Y4C2SeS (No. 160), 2 + 2 superlattice by r2SCAN meta-GGA => formation energy -1.4 eV per atom
R-3m Sb(01-15) on Pnma SrCaSi(001), fit 2 by r2SCAN+rVV10 with HSE06 band edges (remark: this method failed a lab check: a barrier's change between two metals on one substrate) => electron barrier 0.450 eV, hole barrier 0.391 eV
MoPt5Zn4 (P4/mmm) by r2SCAN meta-GGA => field gradient's asymmetry (Mo) 0.00
NbPtS4 (P2/m) by HSE06+D3(BJ) => calculated band gap 0.0 eV
KLi4Ag3F12 (No. 204) by r2SCAN meta-GGA => calculated whole band gap of the insulating spin 1.92 eV
Ca3Ga3Ge2 (Cmcm) by r2SCAN meta-GGA => interband ε2 (3 eV) 15, interband ε2 (5 eV) 6.8
WO2(SeO3) (No. 9), hole-type charge carriers by r2SCAN+SOC => Seebeck coefficient at 900 K (doping 1e+18 per cm³) 777 μV/K, Seebeck coefficient at 900 K (doping 1e+19 per cm³) 578 μV/K, Seebeck coefficient at 900 K (doping 1e+20 per cm³) 380 μV/K, Seebeck coefficient at 900 K (doping 1e+21 per cm³) 185 μV/K
wurtzite GaN (No. 186), Sc substitutional on Ga next to a Sc substitutional on Ga by HSE06 hybrid DFT => binding energy (positive if they attract) (Fermi level at the valence band's top) 0.01 eV, binding energy (positive if they attract) (Fermi level at mid-gap) 0.01 eV, binding energy (positive if they attract) (Fermi level at the conduction band's bottom) 0.01 eV, binding energy (positive if they attract) (between neutral defects) 0.01 eV
RuPtIn2 (No. 123) by HSE06 hybrid DFT => sizes of the largest moments within atomic spheres (Ru) 0.30 μB
Ir4Ni5Pt (No. 38) by SOGGA11 => calculated band gap 0.0 eV
ZrTaB4 (No. 191) by r2SCAN meta-GGA => resistivity times mean free path along worst axis 9.96 ×10⁻¹⁶ Ω m²
BaCu2Zn5 (No. 71) by r2SCAN meta-GGA => quadrupole coupling size (Cu) 2.69 MHz, highest NQR line (Cu) 1.52 MHz
WMoSeS3 (No. 156), electron transport by r2SCAN+SOC (remark: The undoped crystal's own electrons and holes change the coefficient by 10 μV/K or more up to 10¹⁸ per cm³ at 900 K, and the second set's often at heavier doping and lower temperature too. Those values hang on the gap, and on giving electrons and holes the same relaxation time. r2SCAN usually makes a gap too narrow. HSE06 gives these bands a gap of 1.08 eV) => highest power factor over relaxation time (300 K) 9.5 ×10¹⁰ W/(m K² s), highest power factor over relaxation time (600 K) 24 ×10¹⁰ W/(m K² s), highest power factor over relaxation time (900 K) 36 ×10¹⁰ W/(m K² s)
Ru4PdAl5 (No. 123) by r2SCAN meta-GGA => unscreened plasma energy of free electrons 5.95 eV, least unscreened plasma energy over polarisations 4.46 eV, lowest plasmon 22.66 eV, plasmonic quality −ε1/ε2 at 633 nm 0.24, sunlight absorbed by an opaque piece 38 %, daylight through a 10 nm film 48 %
BaPbIn2N2 (No. 74) by DFT (PBEsol) => lowest optical phonon at the zone centre (negative if imaginary) -184.0 cm⁻¹
Ba4IrGa (C2/c) by r2SCAN meta-GGA => sizes of spin moments (with spin-orbit coupling, Ga) 0.16 μB
C13H12S2 (No. 18) by r2SCAN+rVV10 shifted to the HSE06 gap => refractive index at 589 nm (along a) 1.92, refractive index at 589 nm (along b) 2.10, refractive index at 589 nm (along c) 1.81
K2PbCd2Te4 (No. 12) by DFT (PBEsol) => calculated band gap 1.0 eV
Sc3AlO6 (No. 12), neutral O vacancy defect (3-fold site), 40-atom cell by r2SCAN meta-GGA => mean outward shift of the defect site's first shell of neighbours 0.103 Å, largest shift of a host atom 0.230 Å
PtI4 (No. 61) by r2SCAN+rVV10 => formation energy -0.2 eV per atom [observed: PtI4 (phase not stated): formation enthalpy = -72.8 kJ/mol, or -0.151 eV/atom (298 K)]
pyrite-type MgO2, -4.5% biaxial strain in the (001) plane by GAM => energy relative to the unstrained cell 37.77 meV/atom, mean in-plane stress, positive in tension -14.38 GPa
carlfriesite (CaTe3O8), Te vacancy defect, site 8f at 0.22 0.09 0.86, in the growth that favours it most by r2SCAN with HSE06 band edges (remark: further charges may be stable) => formation energy with Fermi level in mid gap 4.83 eV
ZnO(10-10) covered by CaGe by r2SCAN meta-GGA => interface energy -1.99 J/m²
YGaS2 (No. 166) by r2SCAN+rVV10 => formation energy -1.5 eV per atom
tetragonal CuAl2(110) deposited on cubic BAs(110) by r2SCAN+rVV10 (remark: this method failed a lab check: work of separation) => work of separation 1.57 J/m²
TiVAl6 (No. 123) by r2SCAN meta-GGA => magnetisation 0.21 T, spin polarisation at Fermi level 35 %
LiIrTl2H6 (P-3m1) by r2SCAN meta-GGA => mean Bader charge (Li) 0.88 e, mean Bader charge (Ir) 0.02 e, mean Bader charge (Tl) 0.59 e, mean Bader charge (H) -0.35 e
Li8PtO6 (R-3), (10-11) surface, ending in Li over O by r2SCAN meta-GGA => tensile surface stress averaged over directions 1.1 N/m
Pm-3m KMgF3(100) on Pa-3 SrN2O6(100) by r2SCAN+rVV10 with HSE06 band edges => valence offset (film less substrate) -1.13 eV, conduction offset (film less substrate) 2.88 eV
Cu2Fe3V(PO4)6 (No. 1) by r2SCAN+U => field gradient Vzz (V) -4.19 ×10²¹ V/m², field gradient's asymmetry (V) 0.64, quadrupole coupling size (V) 5.27 MHz, highest NQR line (V) 1.08 MHz
Ba2AlSn2 (No. 12), neutral Ba vacancy defect, site 4i at 0.09 0 0.41, Ba-rich by r2SCAN meta-GGA => formation energy 2.5 eV
Ti4SnN2Se (No. 187) by r2SCAN meta-GGA => reflectance (450 nm) 46 %, reflectance (550 nm) 47 %, reflectance (633 nm) 53 %, reflectance (650 nm) 53 %